{"compound": "V2Ca3O3S4", "space_group": "No. 173", "method": "DFT (r2SCAN)", "ratio of bulk modulus to shear modulus": 3.57, "vl [km/s]": 5.18, "sound velocity vT (shear mode) [km/s]": 2.34, "vm [km/s]": 2.64, "characteristic Debye temperature Θ [K]": 301, "minimum lattice thermal conductivity κ_min [W m-1 K-1]": 0.80}
{"compound": "IrZrSc", "space_group": "No. 62", "method": "DFT (r2SCAN)", "remark": "metallic, and in good metals electrons carry most of the heat", "ratio of bulk modulus to shear modulus": 3.43, "vl [km/s]": 4.33, "sound velocity vT (shear mode) [km/s]": 1.98, "vm [km/s]": 2.23, "characteristic Debye temperature Θ [K]": 244, "minimum lattice thermal conductivity κ_min [W m-1 K-1]": 0.62}
{"compound": "V3Mg4LiO12", "space_group": "No. 122", "method": "DFT (r2SCAN)", "ratio of bulk modulus to shear modulus": 2.09, "vl [km/s]": 7.52, "sound velocity vT (shear mode) [km/s]": 4.06, "vm [km/s]": 4.53, "characteristic Debye temperature Θ [K]": 605, "minimum lattice thermal conductivity κ_min [W m-1 K-1]": 1.8}
{"compound": "orthorhombic cesium lead bromide", "space_group": "No. 62", "method": "r2SCAN+rVV10", "ratio of bulk modulus to shear modulus": 2.14, "vl [km/s]": 2.41, "sound velocity vT (shear mode) [km/s]": 1.29, "vm [km/s]": 1.44, "characteristic Debye temperature Θ [K]": 129, "minimum lattice thermal conductivity κ_min [W m-1 K-1]": 0.25}
{"compound": "Hg2P2Se6", "space_group": "No. 15", "method": "r2SCAN+rVV10", "ratio of bulk modulus to shear modulus": 1.93, "vl [km/s]": 2.67, "sound velocity vT (shear mode) [km/s]": 1.48, "vm [km/s]": 1.65, "characteristic Debye temperature Θ [K]": 167, "minimum lattice thermal conductivity κ_min [W m-1 K-1]": 0.36}
{"compound": "Ca5AgAu4", "space_group": "P4/mmm", "method": "DFT (r2SCAN)", "remark": "metallic, and in good metals electrons carry most of the heat", "ratio of bulk modulus to shear modulus": 2.57, "vl [km/s]": 3.21, "sound velocity vT (shear mode) [km/s]": 1.62, "vm [km/s]": 1.82, "characteristic Debye temperature Θ [K]": 188, "minimum lattice thermal conductivity κ_min [W m-1 K-1]": 0.43}
{"compound": "HfZr5Ru6", "space_group": "Immm", "method": "DFT (r2SCAN)", "remark": "metallic, and in good metals electrons carry most of the heat", "ratio of bulk modulus to shear modulus": 2.12, "vl [km/s]": 5.64, "sound velocity vT (shear mode) [km/s]": 3.03, "vm [km/s]": 3.38, "characteristic Debye temperature Θ [K]": 390, "minimum lattice thermal conductivity κ_min [W m-1 K-1]": 0.98}
{"compound": "In3Pd2Ba2", "space_group": "No. 12", "method": "DFT (r2SCAN)", "remark": "metallic, and in good metals electrons carry most of the heat", "ratio of bulk modulus to shear modulus": 2.53, "vl [km/s]": 3.26, "sound velocity vT (shear mode) [km/s]": 1.66, "vm [km/s]": 1.86, "characteristic Debye temperature Θ [K]": 183, "minimum lattice thermal conductivity κ_min [W m-1 K-1]": 0.40}
{"compound": "Ag4Pd5Mg", "space_group": "No. 123", "method": "DFT (r2SCAN)", "remark": "metallic, and in good metals electrons carry most of the heat", "ratio of bulk modulus to shear modulus": 3.82, "vl [km/s]": 4.14, "sound velocity vT (shear mode) [km/s]": 1.82, "vm [km/s]": 2.06, "characteristic Debye temperature Θ [K]": 243, "minimum lattice thermal conductivity κ_min [W m-1 K-1]": 0.68}
{"compound": "CuSc2Si", "space_group": "No. 38", "method": "DFT (r2SCAN)", "remark": "metallic, and in good metals electrons carry most of the heat", "ratio of bulk modulus to shear modulus": 1.63, "vl [km/s]": 6.46, "sound velocity vT (shear mode) [km/s]": 3.76, "vm [km/s]": 4.17, "characteristic Debye temperature Θ [K]": 471, "minimum lattice thermal conductivity κ_min [W m-1 K-1]": 1.1}
{"compound": "HfCoRhCu", "space_group": "Pmmm", "method": "DFT (r2SCAN)", "remark": "metallic, and in good metals electrons carry most of the heat", "ratio of bulk modulus to shear modulus": 2.03, "vl [km/s]": 5.04, "sound velocity vT (shear mode) [km/s]": 2.75, "vm [km/s]": 3.06, "characteristic Debye temperature Θ [K]": 380, "minimum lattice thermal conductivity κ_min [W m-1 K-1]": 1.0}
{"compound": "Mn2Ge3O8", "space_group": "No. 12", "method": "r2SCAN+U", "ratio of bulk modulus to shear modulus": 2.90, "vl [km/s]": 6.67, "sound velocity vT (shear mode) [km/s]": 3.24, "vm [km/s]": 3.64, "characteristic Debye temperature Θ [K]": 491, "minimum lattice thermal conductivity κ_min [W m-1 K-1]": 1.5}
{"compound": "Sr2MgAu3Zn4", "space_group": "P-4m2", "method": "DFT (r2SCAN)", "remark": "metallic, and in good metals electrons carry most of the heat", "ratio of bulk modulus to shear modulus": 3.09, "vl [km/s]": 3.36, "sound velocity vT (shear mode) [km/s]": 1.60, "vm [km/s]": 1.80, "characteristic Debye temperature Θ [K]": 193, "minimum lattice thermal conductivity κ_min [W m-1 K-1]": 0.47}
{"compound": "MnCeSi", "space_group": "No. 129", "method": "DFT (r2SCAN)", "remark": "metallic, and in good metals electrons carry most of the heat", "ratio of bulk modulus to shear modulus": 1.28, "vl [km/s]": 4.63, "sound velocity vT (shear mode) [km/s]": 2.86, "vm [km/s]": 3.16, "characteristic Debye temperature Θ [K]": 341, "minimum lattice thermal conductivity κ_min [W m-1 K-1]": 0.76}
{"compound": "ScCuSe2", "space_group": "No. 156", "method": "DFT (r2SCAN)", "ratio of bulk modulus to shear modulus": 2.37, "vl [km/s]": 4.74, "sound velocity vT (shear mode) [km/s]": 2.46, "vm [km/s]": 2.76, "characteristic Debye temperature Θ [K]": 298, "minimum lattice thermal conductivity κ_min [W m-1 K-1]": 0.71}
{"compound": "Ag2PtCa3", "space_group": "No. 65", "method": "DFT (r2SCAN)", "remark": "metallic, and in good metals electrons carry most of the heat", "ratio of bulk modulus to shear modulus": 2.30, "vl [km/s]": 3.52, "sound velocity vT (shear mode) [km/s]": 1.85, "vm [km/s]": 2.06, "characteristic Debye temperature Θ [K]": 215, "minimum lattice thermal conductivity κ_min [W m-1 K-1]": 0.49}
{"compound": "Mn5Cr3O16", "space_group": "Cm", "method": "r2SCAN+U", "ratio of bulk modulus to shear modulus": 1.69, "vl [km/s]": 7.51, "sound velocity vT (shear mode) [km/s]": 4.32, "vm [km/s]": 4.80, "characteristic Debye temperature Θ [K]": 658, "minimum lattice thermal conductivity κ_min [W m-1 K-1]": 1.9}
{"compound": "Os4EuSb12", "space_group": "No. 204", "method": "r2SCAN+rVV10", "ratio of bulk modulus to shear modulus": 1.97, "vl [km/s]": 4.38, "sound velocity vT (shear mode) [km/s]": 2.41, "vm [km/s]": 2.69, "characteristic Debye temperature Θ [K]": 278, "minimum lattice thermal conductivity κ_min [W m-1 K-1]": 0.62, "measured": "Debye temperature = 304 K (filled skutterudite, single crystal, calorimetric, with separate Einstein mode)"}
{"compound": "Sc8Ge3PSe4", "space_group": "R-3m", "method": "DFT (r2SCAN)", "remark": "metallic, and in good metals electrons carry most of the heat", "ratio of bulk modulus to shear modulus": 1.49, "vl [km/s]": 5.83, "sound velocity vT (shear mode) [km/s]": 3.47, "vm [km/s]": 3.84, "characteristic Debye temperature Θ [K]": 418, "minimum lattice thermal conductivity κ_min [W m-1 K-1]": 0.95}
{"compound": "LaCu2Al4Si", "space_group": "P4/nmm", "method": "DFT (r2SCAN)", "remark": "metallic, and in good metals electrons carry most of the heat", "ratio of bulk modulus to shear modulus": 1.37, "vl [km/s]": 6.41, "sound velocity vT (shear mode) [km/s]": 3.90, "vm [km/s]": 4.31, "characteristic Debye temperature Θ [K]": 494, "minimum lattice thermal conductivity κ_min [W m-1 K-1]": 1.2}
{"compound": "Hf3O3N2", "space_group": "No. 36", "method": "DFT (r2SCAN)", "ratio of bulk modulus to shear modulus": 2.43, "vl [km/s]": 5.75, "sound velocity vT (shear mode) [km/s]": 2.96, "vm [km/s]": 3.32, "characteristic Debye temperature Θ [K]": 410, "minimum lattice thermal conductivity κ_min [W m-1 K-1]": 1.1}
{"compound": "Pt2RuV", "space_group": "No. 123", "method": "DFT (r2SCAN)", "remark": "metallic, and in good metals electrons carry most of the heat", "ratio of bulk modulus to shear modulus": 1.65, "vl [km/s]": 5.52, "sound velocity vT (shear mode) [km/s]": 3.19, "vm [km/s]": 3.55, "characteristic Debye temperature Θ [K]": 436, "minimum lattice thermal conductivity κ_min [W m-1 K-1]": 1.1}
{"compound": "Cr2NiSe4", "space_group": "No. 12", "method": "DFT (r2SCAN)", "ratio of bulk modulus to shear modulus": 1.61, "vl [km/s]": 4.58, "sound velocity vT (shear mode) [km/s]": 2.67, "vm [km/s]": 2.96, "characteristic Debye temperature Θ [K]": 332, "minimum lattice thermal conductivity κ_min [W m-1 K-1]": 0.78}
{"compound": "AlRhCe", "space_group": "No. 62", "method": "DFT (r2SCAN)", "remark": "metallic, and in good metals electrons carry most of the heat", "ratio of bulk modulus to shear modulus": 2.92, "vl [km/s]": 4.26, "sound velocity vT (shear mode) [km/s]": 2.07, "vm [km/s]": 2.32, "characteristic Debye temperature Θ [K]": 256, "minimum lattice thermal conductivity κ_min [W m-1 K-1]": 0.64}
{"compound": "Ir5W4Nb", "space_group": "No. 123", "method": "DFT (r2SCAN)", "remark": "metallic, and in good metals electrons carry most of the heat", "ratio of bulk modulus to shear modulus": 1.82, "vl [km/s]": 5.47, "sound velocity vT (shear mode) [km/s]": 3.08, "vm [km/s]": 3.43, "characteristic Debye temperature Θ [K]": 413, "minimum lattice thermal conductivity κ_min [W m-1 K-1]": 1.1}
{"compound": "AlPt3Ni", "space_group": "No. 63", "method": "DFT (r2SCAN)", "remark": "metallic, and in good metals electrons carry most of the heat", "ratio of bulk modulus to shear modulus": 2.70, "vl [km/s]": 4.63, "sound velocity vT (shear mode) [km/s]": 2.31, "vm [km/s]": 2.59, "characteristic Debye temperature Θ [K]": 320, "minimum lattice thermal conductivity κ_min [W m-1 K-1]": 0.89}
{"compound": "SrEuH2Cl2", "space_group": "P4mm", "method": "DFT (r2SCAN)", "ratio of bulk modulus to shear modulus": 1.60, "vl [km/s]": 4.22, "sound velocity vT (shear mode) [km/s]": 2.46, "vm [km/s]": 2.73, "characteristic Debye temperature Θ [K]": 304, "minimum lattice thermal conductivity κ_min [W m-1 K-1]": 0.71}
{"compound": "CuAgIn4", "space_group": "I4/mcm", "method": "DFT (r2SCAN)", "remark": "metallic, and in good metals electrons carry most of the heat", "ratio of bulk modulus to shear modulus": 2.91, "vl [km/s]": 3.44, "sound velocity vT (shear mode) [km/s]": 1.67, "vm [km/s]": 1.88, "characteristic Debye temperature Θ [K]": 202, "minimum lattice thermal conductivity κ_min [W m-1 K-1]": 0.49}
{"compound": "RuYBN", "space_group": "No. 129", "method": "DFT (r2SCAN)", "remark": "metallic, and in good metals electrons carry most of the heat", "ratio of bulk modulus to shear modulus": 2.29, "vl [km/s]": 6.85, "sound velocity vT (shear mode) [km/s]": 3.60, "vm [km/s]": 4.02, "characteristic Debye temperature Θ [K]": 515, "minimum lattice thermal conductivity κ_min [W m-1 K-1]": 1.4}
{"compound": "UCs2S4", "space_group": "No. 139", "method": "r2SCAN+rVV10", "ratio of bulk modulus to shear modulus": 2.92, "vl [km/s]": 3.24, "sound velocity vT (shear mode) [km/s]": 1.57, "vm [km/s]": 1.76, "characteristic Debye temperature Θ [K]": 164, "minimum lattice thermal conductivity κ_min [W m-1 K-1]": 0.34}
{"compound": "Al2Ga9Y3", "space_group": "No. 71", "method": "DFT (r2SCAN)", "remark": "metallic, and in good metals electrons carry most of the heat", "ratio of bulk modulus to shear modulus": 1.97, "vl [km/s]": 4.70, "sound velocity vT (shear mode) [km/s]": 2.59, "vm [km/s]": 2.88, "characteristic Debye temperature Θ [K]": 323, "minimum lattice thermal conductivity κ_min [W m-1 K-1]": 0.78}
{"compound": "Cu2PtMgSc4", "space_group": "No. 166", "method": "DFT (r2SCAN)", "remark": "metallic, and in good metals electrons carry most of the heat", "ratio of bulk modulus to shear modulus": 2.46, "vl [km/s]": 4.79, "sound velocity vT (shear mode) [km/s]": 2.46, "vm [km/s]": 2.76, "characteristic Debye temperature Θ [K]": 310, "minimum lattice thermal conductivity κ_min [W m-1 K-1]": 0.77}